When the (10-1) surface of Au3F8 (P21/c) (ending in F over AuF2, F and Au) is calculated with r²SCAN+rVV10, the lowest empty surface level below the bottom of the conduction band is 0.10 eV and the average surface stress (fxx + fyy)/2 (positive in tension) is 0.1 N/m. We ran r²SCAN+U on the (10-10) surface plane of BiCoSeO6 (P-31c) (outermost layer Co (out of CoSe), subsurface a half layer of O, a half layer of O, Se (out of CoSe) and Bi2O4) and found that its lowest empty surface level below the bottom of the conduction band is 0.38 eV and its average surface stress (fxx + fyy)/2 (positive in tension) is 0.9 N/m. When the (100) surface plane of MgSn2O3 (Pnma) (outermost layer O, subsurface O and Sn) is calculated with DFT-r2SCAN, the lowest empty surface level below the bottom of the conduction band is 0.41 eV and the average surface stress (fxx + fyy)/2 (positive in tension) is 0.6 N/m. We ran r²SCAN+rVV10 on the (11-2) surface plane of PdTe2O5 (C2/c) (outermost layer O, subsurface O and O) and found that its lowest empty surface level below the bottom of the conduction band is 0.22 eV and its average surface stress (fxx + fyy)/2 (positive in tension) is 1.0 N/m.